Calculated properties

PuCe<sub>2</sub>SrAs<sub>4</sub> in P2/m by r2SCAN+rVV10 => plasma frequency 0.51 eV, rms Fermi velocity 0.71 ×10⁵ m/s, resistivity times mean free path 222 ×10⁻¹⁶ Ω m², lowest plasma frequency 0.40 eV, highest plasma frequency 0.59 eV, resistivity times mean free path along best axis 136 ×10⁻¹⁶ Ω m²
Ba2CaF8 in C2/m by r2SCAN => plasma frequency 2.28 eV, rms Fermi velocity 5.29 ×10⁵ m/s, resistivity times mean free path 49.8 ×10⁻¹⁶ Ω m², lowest plasma frequency 0.06 eV, highest plasma frequency 3.95 eV, resistivity times mean free path along best axis 16.6 ×10⁻¹⁶ Ω m²
Sc<sub>4</sub>GeC<sub>2</sub>As in P-6m2 by r2SCAN => plasma frequency 5.01 eV, rms Fermi velocity 9.19 ×10⁵ m/s, resistivity times mean free path 18.1 ×10⁻¹⁶ Ω m², lowest plasma frequency 0.24 eV, highest plasma frequency 6.13 eV, resistivity times mean free path along best axis 12.1 ×10⁻¹⁶ Ω m²
MnCu<sub>2</sub>S<sub>3</sub> in C2/m by r2SCAN => plasma frequency 2.10 eV, rms Fermi velocity 2.67 ×10⁵ m/s, resistivity times mean free path 31.9 ×10⁻¹⁶ Ω m², lowest plasma frequency 1.37 eV, highest plasma frequency 2.70 eV, resistivity times mean free path along best axis 20.1 ×10⁻¹⁶ Ω m²
La<sub>6</sub>Ge<sub>3</sub>N<sub>2</sub> in I4/mmm by r2SCAN => plasma frequency 1.05 eV, rms Fermi velocity 2.33 ×10⁵ m/s, resistivity times mean free path 114 ×10⁻¹⁶ Ω m², lowest plasma frequency 0.52 eV, highest plasma frequency 1.23 eV, resistivity times mean free path along best axis 84.9 ×10⁻¹⁶ Ω m²
CuNiTi in I4mm by r2SCAN => plasma frequency 3.92 eV, rms Fermi velocity 4.18 ×10⁵ m/s, resistivity times mean free path 14.0 ×10⁻¹⁶ Ω m², lowest plasma frequency 3.26 eV, highest plasma frequency 4.21 eV, resistivity times mean free path along best axis 12.3 ×10⁻¹⁶ Ω m²
PtNi<sub>3</sub>Fe<sub>4</sub> in Pmma by r2SCAN => plasma frequency 5.43 eV, rms Fermi velocity 4.62 ×10⁵ m/s, resistivity times mean free path 10.0 ×10⁻¹⁶ Ω m², lowest plasma frequency 5.17 eV, highest plasma frequency 5.82 eV, resistivity times mean free path along best axis 8.34 ×10⁻¹⁶ Ω m²
Eu<sub>2</sub>AsI in R-3m by r2SCAN+rVV10 => plasma frequency 0.81 eV, rms Fermi velocity 1.67 ×10⁵ m/s, resistivity times mean free path 162 ×10⁻¹⁶ Ω m², lowest plasma frequency 0.68 eV, highest plasma frequency 0.87 eV, resistivity times mean free path along best axis 142 ×10⁻¹⁶ Ω m²
SnNi<sub>7</sub>P<sub>2</sub> in I4/mmm by r2SCAN => plasma frequency 4.05 eV, rms Fermi velocity 3.50 ×10⁵ m/s, resistivity times mean free path 12.2 ×10⁻¹⁶ Ω m², lowest plasma frequency 3.08 eV, highest plasma frequency 4.45 eV, resistivity times mean free path along best axis 9.65 ×10⁻¹⁶ Ω m²
SnTiS<sub>3</sub> in P2<sub>1</sub>/m by r2SCAN+rVV10 => plasma frequency 1.13 eV, rms Fermi velocity 2.22 ×10⁵ m/s, resistivity times mean free path 101 ×10⁻¹⁶ Ω m², lowest plasma frequency 0.73 eV, highest plasma frequency 1.35 eV, resistivity times mean free path along best axis 76.2 ×10⁻¹⁶ Ω m²
CuRh<sub>3</sub>La<sub>4</sub> in Pmm2 by r2SCAN => plasma frequency 3.84 eV, rms Fermi velocity 4.73 ×10⁵ m/s, resistivity times mean free path 16.5 ×10⁻¹⁶ Ω m², lowest plasma frequency 3.49 eV, highest plasma frequency 4.01 eV, resistivity times mean free path along best axis 15.0 ×10⁻¹⁶ Ω m²
UNi<sub>2</sub>Na<sub>2</sub>Se<sub>4</sub> in P-1 by r2SCAN => plasma frequency 1.16 eV, rms Fermi velocity 2.05 ×10⁵ m/s, resistivity times mean free path 81.9 ×10⁻¹⁶ Ω m², lowest plasma frequency 0.21 eV, highest plasma frequency 1.79 eV, resistivity times mean free path along best axis 38.1 ×10⁻¹⁶ Ω m²
ordered Ba<sub>0.75</sub>Sr<sub>0.25</sub>Au in Im-3m by r2SCAN => plasma frequency 5.13 eV, rms Fermi velocity 6.39 ×10⁵ m/s, resistivity times mean free path 12.4 ×10⁻¹⁶ Ω m²
In<sub>8</sub>As in I4/mmm by r2SCAN => plasma frequency 6.55 eV, rms Fermi velocity 9.49 ×10⁵ m/s, resistivity times mean free path 11.6 ×10⁻¹⁶ Ω m², lowest plasma frequency 6.25 eV, highest plasma frequency 7.11 eV, resistivity times mean free path along best axis 10.3 ×10⁻¹⁶ Ω m²
MoHf<sub>4</sub>S in C2/m by r2SCAN => plasma frequency 3.22 eV, rms Fermi velocity 3.83 ×10⁵ m/s, resistivity times mean free path 20.2 ×10⁻¹⁶ Ω m², lowest plasma frequency 2.53 eV, highest plasma frequency 3.66 eV, resistivity times mean free path along best axis 16.2 ×10⁻¹⁶ Ω m²
NbFeRhZn in F-43m by r2SCAN => plasma frequency 2.22 eV, rms Fermi velocity 2.29 ×10⁵ m/s, resistivity times mean free path 24.9 ×10⁻¹⁶ Ω m²
GaPu in Immm by r2SCAN => plasma frequency 2.52 eV, rms Fermi velocity 2.14 ×10⁵ m/s, resistivity times mean free path 24.9 ×10⁻¹⁶ Ω m², lowest plasma frequency 2.27 eV, highest plasma frequency 2.74 eV, resistivity times mean free path along best axis 19.3 ×10⁻¹⁶ Ω m²
ZnMgY in P6<sub>3</sub>/mmc by r2SCAN => plasma frequency 4.44 eV, rms Fermi velocity 5.48 ×10⁵ m/s, resistivity times mean free path 14.4 ×10⁻¹⁶ Ω m², lowest plasma frequency 4.17 eV, highest plasma frequency 4.94 eV, resistivity times mean free path along best axis 12.1 ×10⁻¹⁶ Ω m²
InMgHo in P-62m by r2SCAN => plasma frequency 1.90 eV, rms Fermi velocity 5.22 ×10⁵ m/s, resistivity times mean free path 73.6 ×10⁻¹⁶ Ω m², lowest plasma frequency 1.53 eV, highest plasma frequency 2.48 eV, resistivity times mean free path along best axis 45.2 ×10⁻¹⁶ Ω m²
Ca2NiCu3 in P63/mmc by r2SCAN => plasma frequency 4.23 eV, rms Fermi velocity 4.77 ×10⁵ m/s, resistivity times mean free path 14.2 ×10⁻¹⁶ Ω m², lowest plasma frequency 4.03 eV, highest plasma frequency 4.59 eV, resistivity times mean free path along best axis 12.1 ×10⁻¹⁶ Ω m²
PdNiMg<sub>2</sub>As<sub>2</sub> in Ibam by r2SCAN => plasma frequency 3.12 eV, rms Fermi velocity 4.15 ×10⁵ m/s, resistivity times mean free path 21.8 ×10⁻¹⁶ Ω m², lowest plasma frequency 2.51 eV, highest plasma frequency 3.50 eV, resistivity times mean free path along best axis 16.9 ×10⁻¹⁶ Ω m²
TiAu<sub>3</sub>Te<sub>4</sub> in P-43m by r2SCAN+rVV10 => plasma frequency 2.58 eV, rms Fermi velocity 3.55 ×10⁵ m/s, resistivity times mean free path 26.9 ×10⁻¹⁶ Ω m²
Ga<sub>3</sub>Ru<sub>2</sub>Ca<sub>2</sub> in C2/m by r2SCAN => plasma frequency 3.34 eV, rms Fermi velocity 4.09 ×10⁵ m/s, resistivity times mean free path 19.7 ×10⁻¹⁶ Ω m², lowest plasma frequency 2.14 eV, highest plasma frequency 4.49 eV, resistivity times mean free path along best axis 12.2 ×10⁻¹⁶ Ω m²
Pt<sub>3</sub>SrGe in I4mm by r2SCAN => plasma frequency 2.83 eV, rms Fermi velocity 4.69 ×10⁵ m/s, resistivity times mean free path 33.2 ×10⁻¹⁶ Ω m², lowest plasma frequency 2.81 eV, highest plasma frequency 2.84 eV, resistivity times mean free path along best axis 30.2 ×10⁻¹⁶ Ω m²